Within PBEsol, Ni3Te2Se4(1 1 0) surface in C2/m, #12 (7.2 Å thick layer) is found to have a work function of 5.17 eV.
Pt2Si3(0001) surface in P63/mmc, #194 was studied in r²SCAN, where its work function equals 4.34 eV.
The (102) surface of Mn3Co4Al in I4/mmm was studied in r²SCAN, where its work function equals 4.01 eV.
Ru6AlSi5(0 1 1) surface in Immm, #71 (terminated by half a plane of Ru over Si, Ru and Al) was studied in r²SCAN, where its work function equals 4.32 eV.